compound  space group  case  theory  remark  result
KLiYF5  P21/c  (11-1) surface, ending in 2 F over K  DFT (r2SCAN)  -  position of filled surface states above the valence band edge 0.13 eV; mean in-plane tensile surface stress 0.5 N/m
Au1 K3 Sn4 (010)  Pmmn, #59  K termination above Sn  DFT (r2SCAN)  -  position of filled surface states above the valence band edge 0.15 eV; mean in-plane tensile surface stress 0.1 N/m
Co1 Na6 Se4 (10-10)  P6<sub>3</sub>mc, #186  Na termination above 2 Na  DFT (r2SCAN)  -  position of filled surface states above the valence band edge 0.10 eV; mean in-plane tensile surface stress -0.2 N/m
Ge1 In7 Ir1 O8 (110)  F-43m, #216  a half-occupied layer of In<sub>4</sub>O<sub>2</sub> termination above O  DFT (r2SCAN)  -  position of filled surface states above the valence band edge 0.26 eV; mean in-plane tensile surface stress -0.1 N/m
Ni2 O8 Sr1 V2 (100)  I4<sub>1</sub>cd, #110  V termination above O  r²SCAN+U  -  position of filled surface states above the valence band edge 0.50 eV; surface LUMO depth below the bulk conduction band minimum 0.12 eV; mean in-plane tensile surface stress 3.9 N/m
B1 O3 Rh1 (10-14)  R-3c, #167  O termination above RhBO  DFT (r2SCAN)  -  position of filled surface states above the valence band edge 0.28 eV; surface LUMO depth below the bulk conduction band minimum 0.41 eV; mean in-plane tensile surface stress 1.2 N/m
Ba2 N8 Si5 (100)  Pmn2<sub>1</sub>, #31  a half-occupied layer of Si<sub>2</sub>N<sub>4</sub> termination above Ba<sub>2</sub>Si<sub>3</sub>N<sub>4</sub>  DFT (r2SCAN)  -  position of filled surface states above the valence band edge 0.17 eV; surface LUMO depth below the bulk conduction band minimum 0.51 eV; mean in-plane tensile surface stress -0.2 N/m
Ge1 O3 Sr1 (010)  P-1, #2  3 O termination above 2 Sr  DFT (r2SCAN)  -  position of filled surface states above the valence band edge 0.14 eV; mean in-plane tensile surface stress 0.0 N/m
LaFeN2  P3121  (01-12) surface, ending in N over N and FeN  DFT (r2SCAN)  -  position of filled surface states above the valence band edge 0.27 eV; surface LUMO depth below the bulk conduction band minimum 0.44 eV; mean in-plane tensile surface stress 0.5 N/m
O1 S2 Y2 (001)  P2<sub>1</sub>/c, #14  S termination above S and O  DFT (r2SCAN)  -  position of filled surface states above the valence band edge 0.11 eV; mean in-plane tensile surface stress 0.5 N/m
Pr1 S6 Y3 (30-1)  P2<sub>1</sub>/m, #11  S termination above 2 S  DFT (r2SCAN)  4f levels left out  position of filled surface states above the valence band edge 0.50 eV; surface LUMO depth below the bulk conduction band minimum 0.19 eV; mean in-plane tensile surface stress 1.1 N/m
Cu1 Ho3 S7 Si1 (11-20)  P6<sub>3</sub>, #173  Ho (out of HoS) termination above Ho, S (out of HoS) and S  DFT (r2SCAN)  4f levels left out  position of filled surface states above the valence band edge 0.14 eV; surface LUMO depth below the bulk conduction band minimum 0.52 eV; mean in-plane tensile surface stress 0.2 N/m